Computed values

CuCsO (space group I4/mmm) / r2SCAN / volume of the unit cell 590.4 Å³ / number of formula units Z 8 / volume per atom 24.60 Å³
PbGa2HgBr4 (space group C2/m) / r2SCAN / volume of the unit cell (16 atoms) 498.8 Å³ / volume per atom 31.17 Å³